| Crystal | Symmetry | Theory | Enthalpy of formation [eV/atom] |
|---|---|---|---|
| MgTiCu4Al2 | P4/mmm | r²SCAN | -0.26 |
| GaSbPo$_{2}$ | R$\bar{3}$m, no. 166 | r2SCAN+D4 | -0.01 |